Simulation summary

Formula  Symmetry  Functional  Result
Mg5SeS4  I4/mmm  HSE06 hybrid DFT  calculated minimum vertical gap between the valence and conduction bands 3.66 eV
Li2VF6  C2/m  HSE06 hybrid DFT  calculated minimum vertical gap between the valence and conduction bands 3.27 eV
CsLu2Cu3Se5  Cmcm  HSE06 hybrid DFT  calculated minimum vertical gap between the valence and conduction bands 2.29 eV; calculated E_gap with SO coupling 2.11 eV
CaY2Se2S2  P2/m  HSE06 hybrid DFT  calculated minimum vertical gap between the valence and conduction bands 2.35 eV; calculated E_gap with SO coupling 2.33 eV